DFT results

formula	space group	theory	unit-cell volume (Z = 1) [Å³]
GeMoCSn	P3m1, No. 156	DFT (PBE)	74.71
Zr<sub>2</sub>Co<sub>2</sub>NiCuIn<sub>2</sub>	P-4m2, No. 115	r2SCAN meta-GGA	126.1